DFT results

Within DFT-r2SCAN, Au3Cu2 (P-3m1, no. 164) is found to have a unit-cell volume (5 atoms) of 83.31 Å³ and a volume per atom of 16.66 Å³.

Within SevenNet-l3i5 (machine-learned potential), Ca4RhGa3 (Pmm2, no. 25) is found to have a unit cell volume (Z = 1) of 207.5 Å³ and a volume per atom of 25.93 Å³.

Within DFT-r2SCAN, Tb4GaSbS9 (Aea2, no. 41) is found to have a conventional cell volume (Z = 8) of 2662 Å³.

Within DFT-r2SCAN, YMg4Pd2 (P4_2/mnm, no. 136) is found to have a unit cell volume (Z = 2) of 285.7 Å³.

Within PET-MAD-S 1.6 (machine-learned potential), CaZn2Ge2 (Fmmm, no. 69) is found to have a unit-cell volume of 385.7 Å³ and a number of atoms in the cell of 20.

Sc2InN3 (Immm) was studied in DFT (LDA), where its unit cell volume equals 137.1 Å³ and its number of atoms in the cell equals 12.

Ti4Pd2Si3Ge (Amm2, no. 38) was studied in DFT-r2SCAN, where its unit cell volume (20 atoms) equals 299.2 Å³.

Ti2Sn (P6_3/mmc, no. 194) was studied in r²SCAN+D3(BJ), where its cell volume V (Z = 2) equals 106.7 Å³.

ZrTi3O8 (Pmmm) was studied in PET-OMat-S+D3(BJ) (machine-learned potential), where its cell volume V (12 atoms) equals 133.4 Å³ and its volume per atom equals 11.12 Å³.

Ti4Fe3Ni (Pmmm, no. 47) was studied in DFT-r2SCAN, where its unit-cell volume equals 106.1 Å³ and its number of formula units Z equals 1.

BaSr2Fe2PbO9 (P-3m1, no. 164) was studied in DFT-PBEsol, where its cell volume (15 atoms) equals 187.9 Å³ and its volume per atom equals 12.53 Å³.

CaGa2P2 (R-3m, no. 166) was studied in DFT-PBE, where its cell volume (hexagonal axes, Z = 3) equals 322.2 Å³.

W15Mo16Fe (F-43m, no. 216) was studied in DFT-PBEsol, where its volume of the conventional unit cell equals 1971 Å³ and its number of atoms in the cell equals 128.

SrCaMg4Cu4 (P-1, no. 2) was studied in DFT-HSE06, where its unit cell volume equals 227.8 Å³, its number of atoms in the cell equals 10 and its volume per atom equals 22.78 Å³.

Within DFT-PBEsol, TiTa2C3 (Immm, no. 71) is found to have a unit cell volume of 127.4 Å³, a number of formula units Z of 2 and a volume per atom of 10.62 Å³.

CoAsTe (Pmn2_1, no. 31) was studied in DFT-PBEsol, where its conventional cell volume equals 107.3 Å³ and its number of formula units Z equals 2.

Within PET-OMAD-S (machine-learned potential), Sc3InGaN5 (I4mm, no. 107) is found to have a volume of the unit cell of 223.6 Å³ and a number of atoms in the cell of 20.

Within DFT-r2SCAN, rutile tantalum(IV) oxide is found to have a unit cell volume (6 atoms) of 70.32 Å³ and a volume per atom of 11.72 Å³.

Pb7O4(BO3)Br3 (C2/c, no. 15) was studied in revPBE+D3, where its volume of the conventional unit cell equals 3096 Å³ and its number of formula units Z equals 8.

BaSrRu2O6 (Imm2, no. 44) was studied in DFT-PBEsol, where its volume of the unit cell equals 246.1 Å³ and its number of formula units Z equals 2.

Within DFT-r2SCAN, Co9Si4 (I4/mcm, no. 140) is found to have a unit cell volume of 662.0 Å³, a number of atoms in the cell of 52 and a volume per atom of 12.73 Å³.

Within DFT-HSE06, In4BAs5 (I-4) is found to have a unit-cell volume (20 atoms) of 491.7 Å³.

Ca8Ni3Pt (Pm, no. 6) was studied in DFT-r2SCAN, where its unit cell volume equals 352.1 Å³ and its number of formula units Z equals 1.

Within DFT-r2SCAN, YZrCN (R3m) is found to have a unit cell volume (hexagonal axes) of 166.9 Å³, a number of atoms in the cell of 12 and a volume per atom of 13.91 Å³.